crystal  symmetry  case  functional  formation energy [eV/atom]
LaCoPtSi2  P4/nmm  spins ferromagnetic  LDA  -0.96
Gd3NSe3  Pnma  -  r2SCAN  -2.09